Computed values

Task: estimate the r2SCAN+rVV10 result for Na4Mg4Bi3Sb [Pmc21].
Answer: ρ_calc 4.78 g cm⁻³, formation energy with respect to competing phases 7 meV per atom and crystal binding energy relative to isolated atoms 2.40 eV atom⁻¹

Task: estimate the vdW-DF3-opt2 result for LiHS [Ama2].
Answer: ρ_calc 1.44 g cm⁻³ and formation energy with respect to competing phases -24 meV per atom
When LiHS (P42/mmc) is measured, the density is 1.38 g/cm³.

Task: estimate the r2SCAN+rVV10 result for Bi6Ca3Te2Cl8 [P-3m1] (treated as non-magnetic).
Answer: ρ_calc 5.32 g cm⁻³ and crystal binding energy relative to isolated atoms 3.46 eV atom⁻¹

Task: estimate the r²SCAN result for LuHSe [P-6m2].
Answer: ρ_calc 9.07 g cm⁻³ and formation energy with respect to competing phases -84 meV per atom